Simulation summary

Crystal; System; Theory; Defect formation energy at the valence band maximum (q = -2) [eV]
alpha-GeS; Sᵢ, in the growth that favours it most; r2SCAN+rVV10 with HSE06 band edges; 5.20